First-principles data

We ran DFT (PBEsol) on BaMoF6 in R-3 (+1.12% [11-20]/[0001] shear strain) and found that its spin polarization near the Fermi level is 100 %, its largest on-site spin moment is 1.676 Bohr magnetons, its strain energy is 0.181 meV per atom and its τ is 0.306 GPa.
We ran r2SCAN meta-GGA on Sr2HfMoO6 in Fm-3m (in the Ba2HfMoO6 lattice) and found that its spin polarization near the Fermi level is 100 % and its largest on-site spin moment is 1.638 Bohr magnetons.
We ran r2SCAN meta-GGA on Ce2Ir3PdSi4 in P-4m2 (under an applied pressure of 7.5 GPa) and found that its spin polarization near the Fermi level is 29.47 % and its largest on-site spin moment is 0.599 Bohr magnetons.
We ran HSE06 hybrid DFT on a neutral Co-on-In antisite (next to 1 Co, 4 Hf, 5 In and 2 Zr) in Hf2Zr2Co2In5 in P2/m (33-atom cell) and found that its spin polarization near the Fermi level is 15.63 %, its total magnetic moment per cell is 5.191 Bohr magnetons and its largest on-site spin moment is 1.975 Bohr magnetons.
When VSn2S3Te2Se in Cm (in the TaSn2S3Te2Se lattice) is calculated with MS0, the spin polarization near the Fermi level is 24.97 % and the largest on-site spin moment is 1.504 Bohr magnetons.
We ran MS1 on SrNi3O4 in P4/mmm (remark: doubtful) and found that its spin polarization near the Fermi level is -65.54 %.
We ran r2SCAN meta-GGA on Mn3Cr5Fe3Si5 in R3m (+3% equibiaxial strain in (0001)) (remark: doubtful) and found that its spin polarization near the Fermi level is 28.24 %, its largest on-site spin moment is 3.155 Bohr magnetons, its strain energy is 49.36 meV per atom and its mean in-plane stress σ_∥ (positive = tensile) is 5.725 GPa.
We ran DFT (PBEsol) on a neutral vacancy on the gadolinium sublattice in hexagonal GdH3 in P-3c1 (supercell size: 24 atoms) (remark: doubtful) and found that its spin polarization near the Fermi level is 23.12 %.